LiCuHg2Br6 [P1, no. 1] by r2SCAN+rVV10 => unit-cell volume 262.9 Å³, number of atoms in the cell 10
spinel ZnSc2O4 by r2SCAN+D3(BJ) => unit-cell volume (56 atoms) 658.1 Å³
Sr2PbSnO6 [Fm-3m, no. 225] by MACE-MPA-0 (machine-learned potential) => unit-cell volume (40 atoms) 593.8 Å³
TiNbO4 [I-4m2, no. 119] by MACE-MPA-0 (machine-learned potential) => unit-cell volume 150.1 Å³, number of atoms in the cell 12
Ba4Au2SbP [P2/m, no. 10] by PBEsol => unit-cell volume (8 atoms) 290.7 Å³
InAlPAs [Cm] by r²SCAN => unit-cell volume 580.6 Å³, number of atoms in the cell 24, volume per atom 24.19 Å³
Sc2AlN3 [C2/m, no. 12] by PBEsol => unit-cell volume 248.0 Å³, number of formula units Z 4
Mn13Fe3 [Amm2] by r²SCAN => unit-cell volume (Z = 2) 441.3 Å³, volume per atom 13.79 Å³
NaLuRhSb [P4222, no. 93] by r²SCAN => unit-cell volume 334.6 Å³, number of atoms in the cell 16, volume per atom 20.91 Å³
GePTe3 [R-3] by HSE06+D3(BJ) => unit-cell volume (hexagonal axes) 808.8 Å³, number of formula units Z 6
TaNb2Se6H3 [Cm, no. 8] by SCAN+rVV10 => unit-cell volume (24 atoms) 406.9 Å³, volume per atom 16.96 Å³
SiO2 [P6322] by PBEsol => unit-cell volume 180.6 Å³, number of formula units Z 4
ScZrRh2 [Fm-3m, no. 225] by r²SCAN => unit-cell volume 274.6 Å³, number of formula units Z 4
Rb2PbSnF6 [P4/mmm, no. 123] by r²SCAN => unit-cell volume (10 atoms) 213.4 Å³
Cs3RbLi2In2Br12 [R3m, no. 160] by PBEsol => unit-cell volume (hexagonal axes) 1908 Å³, number of formula units Z 3, volume per atom 31.79 Å³
Zn2Al2O5 [P63/mmc, no. 194] by rigid-ion Morse (force field) => unit-cell volume 180.9 Å³, number of formula units Z 2